Computed values

HgZn2Te3 (space group P3m1) by HSE => lowest optical phonon frequency at Γ (imaginary shown as negative) 27.63 cm⁻¹
Pt8CrO4(SO4)7 (space group P-4), start: HSE06 by GW (G0W0 from HSE06) => calculated bandgap energy 2.50 eV
N3PSr2 (space group Cmcm, no. 63) by r2SCAN shifted to the HSE06 gap => photon energy hν at the 1 per micron onset of direct absorption 3.36 eV, calculated onset–gap separation (E_onset − E_gap) 0.53 eV, photon energy hν at the 10 per micron onset of direct absorption 4.14 eV, direct absorption coefficient at 589 nm 0.00 per μm, η_max of an ideal 0.5 μm thick solar cell (direct transitions only) 1.8 %
MoO3 (space group Pna21, no. 33), Sb_Mo by r2SCAN with HSE06 band edges => E_ZPL (electron capture, initial charge 0) 2.00 eV, E_rel (e⁻ capture at q = 0) 1.11 eV, mean phonon energy of the q → q − 1 electron-capture transition with q = 0 50 meV, lower-bound estimate of the Huang–Rhys parameter S for electron trapping in charge state 0 22.1, classical activation energy for non-radiative electron capture by a centre of charge 0 0.18 eV, PL band maximum ħω_max for radiative capture of a CBM electron in charge state 0 0.89 eV
BaClNO3 (space group Pnma, no. 62) by r²SCAN => √⟨u²⟩ per Cartesian component for Ba at 298 K 0.120 Å, √⟨u²⟩ per Cartesian component for N at 298 K 0.121 Å, √⟨u²⟩ per Cartesian component for Cl at 298 K 0.125 Å, √⟨u²⟩ per Cartesian component for O at 298 K 0.155 Å
Cs2O7U2 (space group C2/m, no. 12), neutral V_U, 33-site supercell by HSE (remark: doubtful: a hybrid seldom loses a moment, so this one has probably kept a false state from its start) => calculated largest energy gap near the Fermi level 2.360 eV, calculated HOMO-LUMO energy gap ΔEHL 0.380 eV, total spin magnetic moment of the cell 0.000 Bohr magnetons, maximum spin magnetic moment on a single atom 0.391 Bohr magnetons
T2-phase NaNbO3 by r²SCAN => mean atoms-in-molecules (AIM) basin volume for Na 8.3 Å^3, mean atoms-in-molecules (AIM) basin volume for Nb 8.8 Å^3, mean atoms-in-molecules (AIM) basin volume for O 14.1 Å^3
IrSn5Sr (space group P4/mmm, no. 123) by r²SCAN => shortest Ir–Sn distance 2.81 Å, shortest Sr–Sn distance 3.34 Å